Simulation summary

[r2SCAN] glassy Zr67W28Al5 (remark: a learned potential made the glass; some cells are partly ordered): vibrational entropy S_vib at 300 K = 4.65 k_B per atom, vibrational zero-point energy = 25.7 meV atom⁻¹
[r2SCAN] rhombohedral CuPt2Pd2 (space group R-3m): E above hull = 96 meV atom⁻¹, cohesive energy per atom = 4.69 eV/atom, DOS at EF = 1.16 per eV per atom, Sommerfeld parameter γ from the bare DOS at EF = 13.65 mJ/(mol K²), density = 15.12 g/cc, energy of formation including the spin-orbit interaction = -0.003 eV/atom
[r2SCAN+U] rhombohedral Cu7AgF12 (space group R-3): E above hull = 95 meV atom⁻¹, DOS at EF = 0.53 per eV per atom, Sommerfeld parameter γ from the bare DOS at EF = 25.0 mJ/(mol K²), density = 5.56 g/cc
[r2SCAN+U] monoclinic FeAg2F6 (space group C2/m): E above hull = 39 meV atom⁻¹, DOS at EF = 0.44 per eV per atom, Sommerfeld parameter γ from the bare DOS at EF = 9.36 mJ/(mol K²), density = 5.22 g/cc
[r2SCAN+rVV10] orthorhombic PbCsBr3 (space group Pnma): vibrational entropy at 50 K = 68.0 J/(mol K), vibrational entropy at 100 K = 138.0 J/(mol K), vibrational entropy at 200 K = 219.5 J/(mol K), vibrational entropy at 298 K = 268.5 J/(mol K), vibrational entropy at 600 K = 355.0 J/(mol K), vibrational entropy at 1000 K = 418.5 J/(mol K)
[r2SCAN+rVV10] tetragonal Bi2Ca4O (space group I4/mmm): heat capacity at constant volume (50 K) = 61.6 J/(mol K), heat capacity at constant volume (100 K) = 114.8 J/(mol K), heat capacity at constant volume (200 K) = 152.6 J/(mol K), heat capacity at constant volume (298 K) = 163.8 J/(mol K), heat capacity at constant volume (600 K) = 171.5 J/(mol K), heat capacity at constant volume (1000 K) = 173.6 J/(mol K)
[r2SCAN+U] rhombohedral FeCo3Cs2F12 (space group R-3m): E above hull = 1 meV atom⁻¹, DOS at EF = 0.14 per eV per atom, Sommerfeld parameter γ from the bare DOS at EF = 5.8 mJ/(mol K²), density = 4.29 g/cc
[r2SCAN] Ba2AgAu (space group Pmc21): E above hull = 0.0 meV atom⁻¹, cohesive energy per atom = 3.12 eV/atom, DOS at EF = 0.63 per eV per atom, Sommerfeld parameter γ from the bare DOS at EF = 5.96 mJ/(mol K²), density = 6.93 g/cc, energy of formation including the spin-orbit interaction = -0.526 eV/atom
[PBEsol] orthorhombic Pd2Au (space group Immm): frequency of the lowest Γ-point optical mode (negative values denote imaginary frequencies) = 105.1 cm-1, directionally averaged linear coefficient of thermal expansion (CTE) at 300 K = 11.04 10⁻⁶/K, mode-averaged Grüneisen parameter at T = 300 K = 2.388, Cp(300 K) = 76.35 J/(mol K), entropy S at T = 298.15 K = 116.79 J/(mol K)
[r2SCAN+rVV10] monoclinic Cr3Mn2KTe8 (space group C2/m): E above hull = 13 meV atom⁻¹, cohesive energy per atom = 3.36 eV/atom, DOS at EF = 0.38 per eV per atom, Sommerfeld parameter γ from the bare DOS at EF = 12.5 mJ/(mol K²), density = 5.81 g/cc, energy of formation including the spin-orbit interaction = -0.563 eV/atom
[r2SCAN+rVV10] SrSc4Te6 (space group Cmcm): E above hull = 59 meV atom⁻¹, cohesive energy per atom = 4.57 eV/atom, DOS at EF = 0.50 per eV per atom, Sommerfeld parameter γ from the bare DOS at EF = 12.9 mJ/(mol K²), density = 5.48 g/cc, energy of formation including the spin-orbit interaction = -1.488 eV/atom
[r2SCAN] trigonal Sc39N34 (space group P-3m1): E above hull = 17 meV atom⁻¹, cohesive energy per atom = 6.41 eV/atom, DOS at EF = 0.16 per eV per atom, Sommerfeld parameter γ from the bare DOS at EF = 27.0 mJ/(mol K²), density = 4.12 g/cc